compound & system & functional & work function [eV] \\
\hline
InAg$_{2}$ & film with its surfaces parallel to the (101) planes, about 8 Å thick ({610} on the underlying cubic axes), with Bi for the outermost In & BEEF-vdW & 4.32 \\